{"compound": "WTe2", "space_group": "C2/m", "method": "r2SCAN+rVV10", "volume of the conventional unit cell (Z = 4) [Å³]": 318.0}
{"compound": "K2LiP", "space_group": "R3m", "method": "DFT-PBEsol", "remark": "doubtful", "unit-cell volume (hexagonal axes) [Å³]": 361.9, "number of formula units Z": 3, "volume per atom [Å³]": 30.15}
{"compound": "ScInZr2B4", "space_group": "Cmmm", "method": "DFT-r2SCAN", "conventional cell volume [Å³]": 236.8, "number of formula units Z": 2}
{"compound": "Ba3Pd2Ag7", "space_group": "R-3m", "method": "r2SCAN+D3(BJ)-ATM", "volume of the conventional unit cell (hexagonal axes) [Å³]": 825.3, "number of formula units Z": 3}